Calculated properties

With r2SCAN, we obtain for the silver chromium titanium sulfide AgCrTiS4 (space group I212121) a highest mode slope of 6.7 cm-1/GPa, a highest mode Gruneisen parameter of 1.46, a least Gruneisen parameter of modes from 50 cm-1 of -4.9 and a bulk modulus of 85 GPa.